Computed values

We ran r²SCAN+rVV10 on C30H28CuN8O6S2 [No. 2] and found that its in-plane hole effective mass is 6.6 m_0, its hole DOS effective mass is 6.4 m_0, its effective density of states at the valence band edge at 300 K is 4.1e+20 cm⁻³, its separation of the two highest valence bands in the VBM spin channel is 0.18 eV and its energy separation between the spin-up and spin-down valence-band maxima is 0.12 eV. When V(P) in Sn2Cd2SbP3 [No. 5] (2b (0 0.77 0.5), allowed μi giving the lowest defect E_form) is calculated with r²SCAN+rVV10 with HSE06 band edges (remark: further charges may be stable), the defect formation energy at mid-gap is 0.75 eV. We ran r²SCAN+rVV10 on C16H19OP [No. 7] and found that its B/G is 1.80, its P-wave velocity VP is 4.12 km/s, its S-wave velocity VS is 2.32 km/s, its Debye sound velocity vD is 2.59 km/s, its Debye temperature is 369 K and its minimum lattice thermal conductivity κ_min is 1.1 W/m-K. We ran rVV10 on TiHfTe6 [No. 6] and found that its compression modulus is 35 GPa. We ran HSE on Al4AuPt5Ca2 [No. 65] (remark: without LO-TO splitting) and found that its highest optical phonon frequency at Γ is 427 cm⁻¹. When InRhMg6 [No. 166] is calculated with r²SCAN, the volume-normalised absorption cross-section of a small spherical particle in water over 400–700 nm is 13 μm²/μm³ and the volume-normalised absorption cross-section of a small spherical particle in water over 700–1350 nm is 3.8 μm²/μm³. We ran r²SCAN+rVV10 on the Cd_Mg + Mg_Cd antisite pair in CdMgTe2 [No. 122] (charge: 0) and found that its energy cost of swapping two nearby atoms is 0.00 eV. We ran r²SCAN+rVV10 on tetragonal bismuth chloride oxide (600 K) and found that its phonon thermal conductivity along the a axis is 2.6 W/m-K, its κL along b is 2.6 W/m-K and its lattice thermal conductivity along the c axis is 0.73 W/m-K. We ran r²SCAN on SnNbNi2 [No. 194] and found that its Ni–Ni nearest-neighbor distance is 2.44 angstrom, its NN Ni–Sn separation is 2.53 angstrom and its NN Ni–Nb separation is 2.69 angstrom. When Ba2SrIn2 [C2/m] is calculated with r²SCAN, the DOS(EF) is 0.61 per eV per atom. When Au4YGd3 [No. 25] is calculated with r²SCAN, the magnitude of the spin contribution to the gadolinium magnetic moment in the presence of SOC is 7.10 μB. We ran r²SCAN+rVV10 shifted to the HSE06 gap on FeY6Br10 [No. 2] and found that its computed absorption onset relative to the band gap is 0.13 eV, its energy at which direct absorption first reaches 10 per micrometre is 2.45 eV, its coefficient of direct absorption for 589 nm light is 6.9 per μm and its limiting efficiency of a 0.5-micrometre-thick solar cell based on the direct absorption spectrum is 13.5 %. When Ti4Bi2NaCsO12 [No. 38] (biaxially strained by -0.5% in the (001) plane) is calculated with MACE-MPA-0 (machine-learned potential), the cell volume per atom is 15 Å³/atom. We ran r²SCAN+rVV10 on ZrRb2Cl4F2 [No. 12] and found that its per-atom electron population of the occupied Rb(4p) states is 6.0, its band center ε_4p − E_VBM of occupied Rb states is -8.23 eV, its per-atom electron population of the occupied Zr(4d) states is 1.8, its band center ε_4d − E_VBM of occupied Zr states is -2.71 eV, its per-atom electron population of the occupied Cl(3p) states is 5.5 and its band center ε_3p − E_VBM of occupied Cl states is -1.13 eV. When C12H10N2O5 [No. 2] is calculated with HSE, the computed smallest direct gap is 3.30 eV and the computed Eg (with SOC) is 3.29 eV. When Ti2HfAs [No. 63] is calculated with r²SCAN, the stiffness matrix element C44 is 77.2 GPa, the stiffness matrix element C55 is 94.9 GPa and the stiffness matrix element C66 is 85.3 GPa. We ran r²SCAN on Cu9Mg2Ho [No. 194] and found that its modulus of rigidity is 47.3 GPa, its elastic modulus is 125 GPa, its Poisson's ratio is 0.32, its ρ_calc is 7.68 g cm⁻³, its modulus of hydrostatic compression is 114 GPa and its AU is 0.05. We ran HSE on Nb2TiSiC4 [P3m1] (+1.6% uniaxial strain along [11-20]) and found that its cell volume per atom is 13 Å³/atom. We ran r²SCAN on Au2IrBa8 [No. 12] and found that its DOS(EF) is 0.63 per eV per atom. When CrAgF6 [No. 2] is calculated with r²SCAN+U, the stiffness matrix element C11 is 64.3 GPa, the stiffness matrix element C12 is 9.7 GPa, the stiffness matrix element C13 is 29.7 GPa, the stiffness matrix element C22 is 41.5 GPa, the stiffness matrix element C23 is 21.8 GPa and the stiffness matrix element C33 is 68.7 GPa. We ran r²SCAN with HSE06 band edges on C(Al) in wurtzite aluminum nitride (in the growth limit that most favours this defect) and found that its defect formation energy of the +1 charge state for EF at the valence band edge is 2.05 eV, its defect formation energy of the 0 charge state for EF at the valence band edge is 5.95 eV and its defect formation energy of the -1 charge state for EF at the valence band edge is 10.08 eV. When Al6Ba2O11 [No. 58] is calculated with r²SCAN, the electron density-of-states effective mass is 0.43 m_0, the Nc at 300 K is 7.1e+18 cm⁻³, the energy offset of the second conduction band from the first is 0.13 eV, the hole effective mass mp* is 27 m_0, the hole DOS effective mass is 12 m_0 and the effective density of states at the valence band edge at 300 K is 1e+21 cm⁻³. When SnNi2Gd2Ge [No. 187] (1/1 SL) is calculated with SCAN+rVV10, the net magnetization is 2.4 μB per atom. When C30H36Cl4Mn2N6 [P-1] is calculated with r²SCAN+rVV10, the net magnetization is 0.1 μB per atom.